Computed values

With r²SCAN+rVV10, we obtain for Fd-3m Ca2Ta2O7 (100) on top of F-43m BN (110) an interfacial work of separation of 1.12 J/m², a minimum atom–atom distance between film and substrate of 1.41 Å and a dipole-induced potential shift at the interface of 0.03 eV.
With r²SCAN+rVV10, we obtain for Pnma SrHfO3(001) on I-42d CuGaSe2(110) an interfacial work of separation of 1.06 J/m², a minimum atom–atom distance between film and substrate of 1.87 Å and a dipole-induced potential shift at the interface of -1.00 eV.
With r²SCAN+rVV10, we obtain for Ag(111) on Ta2Si(101) (CuAl2 structure) an interfacial work of separation of 2.60 J/m², a work of adhesion (capped at twice the metal surface energy) of 2.48 J/m², a contact angle of 0 deg and an interface spacing of 2.16 Å.
With r²SCAN+rVV10, we obtain for I4mm BaSrTi2O6 (110) [perovskite (100)] on top of I-42m Cu2ZnGeSe4 (001) an interfacial work of separation of 0.923 J/m², a minimum atom–atom distance between film and substrate of 1.91 Å and a dipole-induced potential shift at the interface of 0.202 eV.